[r2SCAN+rVV10] orthorhombic Ag₂ZnSnTe₂S₂ (No. 42), evaluated at temperature T = 300 K: median vg (heat carriers, highest-κ direction) = 1.2 km/s, κ-weighted median phonon lifetime for transport along the most conductive direction = 4.5 ps
[DFT (PBEsol)] cubic FeRu₂Ga (No. 225), at 6 GPa: mean density of states in a window of roughly ±0.2 eV centred on EF = 0.813 states/eV per atom, average Fermi velocity = 3.078 10⁵ m/s, spin polarization near EF = 52.99 %, GH = 120.2 GPa, VRH-averaged elastic modulus E = 314.2 GPa, c11 = 375.1 GPa
[DFT-LDA] cubic TiFeIrZn (No. 216), spin arrangement: tetrahedral: calculated energy band gap = 0.0 eV
[r2SCAN meta-GGA] Ba2AuGa3 (Fmmm): formation energy = -0.6 eV per atom
[HSE06 hybrid DFT] teepleite (Na₂[B(OH)₄]Cl): calculated energy band gap = 6.8 eV
[r2SCAN+U, scaled to measurement] monoclinic LiMgZnBeScSe₅ (No. 6), ion: Mn2+: Mn²⁺ emission energy (r2SCAN+U) = 1.73 eV
[r2SCAN with HSE06 band edges] AgMg2GaS4 (I-42m), Mg vacancy: (−/2−) CTL above the VBM = 1.58 eV, (−/2−) CTL below the CBM = 1.69 eV
[r2SCAN+SOC] cubic Mo₃FeNiN (No. 198): molybdenum orbital moment m_orb for S ∥ a = -0.002 μB, iron orbital moment m_orb for S ∥ a = 0.059 μB, nickel orbital moment m_orb for S ∥ a = 0.015 μB